Calculated properties

## MoMnAs (F-43m)
PBEsol+DMFT results
coefficient of the T-linear term in the electronic heat capacity: 1.656 mJ/(mol K²)

## Ba$_{3}$Au$_{4}$P$_{2}$ (C2/m)
r2SCAN+rVV10 results
ΔE$_{hull}$: 28 meV per atom
cohesive energy (E$_{coh}$): 4.15 eV per atom
total density of states (TDOS) at E$_{F}$: 0.19 per eV per atom
bare Sommerfeld coefficient: 3.96 mJ/(mol K²)
ρ: 8.90 g/cc
E$_{form}$ (SOC): -0.923 eV per atom

## Lu$_{2}$MnNi$_{3}$Ge$_{4}$ (C222)
PBEsol+DMFT results
coefficient of the T-linear term in the electronic heat capacity: 18.67 mJ/(mol K²)

## Mg$_{5}$Pt$_{4}$In (P4/mmm)
r2SCAN meta-GGA results
ΔE$_{hull}$: 37 meV per atom
cohesive energy (E$_{coh}$): 4.13 eV per atom
total density of states (TDOS) at E$_{F}$: 0.22 per eV per atom
bare Sommerfeld coefficient: 5.2 mJ/(mol K²)
ρ: 10.07 g/cc
E$_{form}$ (SOC): -0.736 eV per atom

## Y$_{8}$GaAl$_{2}$ (C2/m)
r2SCAN meta-GGA results
ΔE$_{hull}$: 64 meV per atom
cohesive energy (E$_{coh}$): 4.18 eV per atom
total density of states (TDOS) at E$_{F}$: 0.82 per eV per atom
bare Sommerfeld coefficient: 21.3 mJ/(mol K²)
ρ: 4.48 g/cc

## Ta$_{2}$Ru$_{2}$RhCo$_{3}$ (C2/m)
PBEsol+DMFT results
coefficient of the T-linear term in the electronic heat capacity: 28.328 mJ/(mol K²)

## Ba$_{2}$Pt$_{6}$SiAs (R$\bar{3}$m)
r2SCAN meta-GGA results
ΔE$_{hull}$: 47 meV per atom
cohesive energy (E$_{coh}$): 5.39 eV per atom
total density of states (TDOS) at E$_{F}$: 0.38 per eV per atom
bare Sommerfeld coefficient: 8.9 mJ/(mol K²)
ρ: 12.08 g/cc
E$_{form}$ (SOC): -0.767 eV per atom

## ScTiW (Imma)
PBEsol+DMFT results
coefficient of the T-linear term in the electronic heat capacity: 16.161 mJ/(mol K²)

## VHfTaS6 (R-3), R-3 order with 0% unlike pairs
PBEsol+DMFT results
coefficient of the T-linear term in the electronic heat capacity: 30.132 mJ/(mol K²)

## Ca$_{2}$AgZn$_{5}$ (Cmcm)
r2SCAN meta-GGA results
ΔE$_{hull}$: 23 meV per atom
cohesive energy (E$_{coh}$): 2.06 eV per atom
total density of states (TDOS) at E$_{F}$: 0.43 per eV per atom
bare Sommerfeld coefficient: 8.24 mJ/(mol K²)
ρ: 5.38 g/cc

## MgTi$_{3}$N (Pm$\bar{3}$m)
PBEsol+DMFT results
coefficient of the T-linear term in the electronic heat capacity: 8.975 mJ/(mol K²)

## HgIn$_{4}$Te$_{3}$ (Pmn2$_{1}$)
r2SCAN+rVV10 results
ΔE$_{hull}$: 115 meV per atom
cohesive energy (E$_{coh}$): 2.58 eV per atom
total density of states (TDOS) at E$_{F}$: 0.006 per eV per atom
bare Sommerfeld coefficient: 0.112 mJ/(mol K²)
ρ: 5.81 g/cc
E$_{form}$ (SOC): -0.230 eV per atom

## LaMg$_{2}$Au$_{2}$Ge$_{2}$ (R$\bar{3}$m)
r2SCAN meta-GGA results
ΔE$_{hull}$: 47 meV per atom
cohesive energy (E$_{coh}$): 3.77 eV per atom
total density of states (TDOS) at E$_{F}$: 0.22 per eV per atom
bare Sommerfeld coefficient: 3.64 mJ/(mol K²)
ρ: 8.50 g/cc
E$_{form}$ (SOC): -0.650 eV per atom

## B19 MoRh (Pmma)
r2SCAN meta-GGA results
lowest zone-center optical phonon frequency (negative if imaginary): 43.35 cm-1
directionally averaged linear coefficient of thermal expansion (CTE) at room temperature: 7.271 ppm/°C
Grüneisen constant γ at room temperature: 2.290
C$_{p}$ at room temperature: 48.68 J/(mol K)
entropy (298.15 K): 62.34 J/(mol K)

## MgRuIrSn (F$\bar{4}$3m)
PBEsol+DMFT results
coefficient of the T-linear term in the electronic heat capacity: 3.064 mJ/(mol K²)

## GaAl$_{4}$As$_{2}$P$_{3}$ (I$\bar{4}$m2)
PET-OMAD-S (machine-learned potential) results
lowest zone-center optical phonon frequency (negative if imaginary): 67.99 cm-1
directionally averaged linear coefficient of thermal expansion (CTE) at room temperature: 2.806 ppm/°C
Grüneisen constant γ at room temperature: 0.379
C$_{p}$ at room temperature: 215.8 J/(mol K)
entropy (298.15 K): 261.4 J/(mol K)

## V$_{2}$Au (I4/mmm)
PBEsol+DMFT results
coefficient of the T-linear term in the electronic heat capacity: 6.264 mJ/(mol K²)

## MgZn$_{3}$S$_{4}$ (P$\bar{4}$3m)
r2SCAN meta-GGA results
constant-volume heat capacity at 50 K: 43.2 J/(mol K)
constant-volume heat capacity at 100 K: 97.6 J/(mol K)
constant-volume heat capacity at 200 K: 157.6 J/(mol K)
constant-volume heat capacity at 298 K: 178.4 J/(mol K)
constant-volume heat capacity at 600 K: 193.6 J/(mol K)
constant-volume heat capacity at 1000 K: 197.6 J/(mol K)

## Cd$_{2}$Sn$_{2}$SbAs$_{3}$ (C2)
r2SCAN+rVV10 results
constant-volume heat capacity at 50 K: 82.4 J/(mol K)
constant-volume heat capacity at 100 K: 143.2 J/(mol K)
constant-volume heat capacity at 200 K: 181.6 J/(mol K)
constant-volume heat capacity at 298 K: 191.2 J/(mol K)
constant-volume heat capacity at 600 K: 197.6 J/(mol K)
constant-volume heat capacity at 1000 K: 198.4 J/(mol K)

## Y$_{3}$Cu$_{2}$Ga$_{7}$ (R$\bar{3}$m)
r2SCAN meta-GGA results
ΔE$_{hull}$: 85 meV per atom
cohesive energy (E$_{coh}$): 3.88 eV per atom
total density of states (TDOS) at E$_{F}$: 0.30 per eV per atom
bare Sommerfeld coefficient: 8.4 mJ/(mol K²)
ρ: 6.89 g/cc

## Ca$_{3}$Mg$_{7}$Zn$_{4}$ (C2/m)
r2SCAN meta-GGA results
ΔE$_{hull}$: 21 meV per atom
cohesive energy (E$_{coh}$): 1.87 eV per atom
total density of states (TDOS) at E$_{F}$: 0.58 per eV per atom
bare Sommerfeld coefficient: 19.2 mJ/(mol K²)
ρ: 2.81 g/cc

## K$_{2}$Au$_{3}$ (Immm)
r2SCAN, harmonic, at constant volume results
isochoric heat capacity at 298 K from r2SCAN harmonic lattice dynamics: 122.5 J/(mol K)

## Ba$_{3}$HfRu$_{2}$O$_{9}$ (P6$_{3}$/mmc)
r2SCAN meta-GGA results
ΔE$_{hull}$: 8 meV per atom
cohesive energy (E$_{coh}$): 5.96 eV per atom
total density of states (TDOS) at E$_{F}$: 0.14 per eV per atom
bare Sommerfeld coefficient: 5.0 mJ/(mol K²)
ρ: 7.50 g/cc
E$_{form}$ (SOC): -2.580 eV per atom

## Ca$_{6}$Mg$_{5}$Al (Immm)
r2SCAN meta-GGA results
ΔE$_{hull}$: 32 meV per atom
cohesive energy (E$_{coh}$): 2.16 eV per atom
total density of states (TDOS) at E$_{F}$: 0.67 per eV per atom
bare Sommerfeld coefficient: 19.0 mJ/(mol K²)
ρ: 1.78 g/cc

## La$_{2}$Rh$_{4}$ZnGe$_{3}$ (P$\bar{4}$m2)
r2SCAN meta-GGA results
ΔE$_{hull}$: 1 meV per atom
cohesive energy (E$_{coh}$): 5.17 eV per atom
total density of states (TDOS) at E$_{F}$: 0.65 per eV per atom
bare Sommerfeld coefficient: 15.3 mJ/(mol K²)
ρ: 8.72 g/cc

## CrRuRh$_{4}$ (C2/m)
r2SCAN meta-GGA results
ΔE$_{hull}$: 58 meV per atom
cohesive energy (E$_{coh}$): 5.31 eV per atom
total density of states (TDOS) at E$_{F}$: 0.90 per eV per atom
bare Sommerfeld coefficient: 12.66 mJ/(mol K²)
ρ: 11.48 g/cc

## LaRh3Sb2 (C2/m)
r2SCAN meta-GGA results
ΔE$_{hull}$: 0.0 meV per atom
cohesive energy (E$_{coh}$): 5.05 eV per atom
total density of states (TDOS) at E$_{F}$: 0.31 per eV per atom
bare Sommerfeld coefficient: 4.44 mJ/(mol K²)
ρ: 9.52 g/cc
E$_{form}$ (SOC): -0.817 eV per atom

## PrFeSb$_{3}$ (Pbcm)
r2SCAN meta-GGA results
ΔE$_{hull}$: 53 meV per atom
total density of states (TDOS) at E$_{F}$: 0.38 per eV per atom
bare Sommerfeld coefficient: 4.50 mJ/(mol K²)
ρ: 7.41 g/cc
net magnetic moment excluding 4f moments: 0.00 μB per formula unit

## CoMn$_{3}$O$_{8}$ (P6$_{3}$mc)
r2SCAN+U results
entropy of lattice vibrations at 50 K: 4 J/(mol K)
entropy of lattice vibrations at 100 K: 23 J/(mol K)
entropy of lattice vibrations at 200 K: 85 J/(mol K)
entropy of lattice vibrations at 298 K: 155 J/(mol K)
entropy of lattice vibrations at 600 K: 324 J/(mol K)
entropy of lattice vibrations at 1000 K: 467 J/(mol K)

## La5Ni2Au2 (Cmce)
r2SCAN meta-GGA results
ΔE$_{hull}$: 57 meV per atom
cohesive energy (E$_{coh}$): 4.45 eV per atom
total density of states (TDOS) at E$_{F}$: 1.00 per eV per atom
bare Sommerfeld coefficient: 21.24 mJ/(mol K²)
ρ: 8.33 g/cc
E$_{form}$ (SOC): -0.484 eV per atom

## Tl9InTe6 (I4/m)
r2SCAN+rVV10 results
ΔE$_{hull}$: 6 meV per atom
cohesive energy (E$_{coh}$): 2.80 eV per atom
total density of states (TDOS) at E$_{F}$: 0.016 per eV per atom
bare Sommerfeld coefficient: 0.6 mJ/(mol K²)
ρ: 8.91 g/cc
E$_{form}$ (SOC): -0.313 eV per atom

## V$_{3}$Mo$_{2}$Ru (Cmmm)
r2SCAN meta-GGA results
ΔE$_{hull}$: 3 meV per atom
cohesive energy (E$_{coh}$): 5.52 eV per atom
total density of states (TDOS) at E$_{F}$: 0.55 per eV per atom
bare Sommerfeld coefficient: 7.74 mJ/(mol K²)
ρ: 8.84 g/cc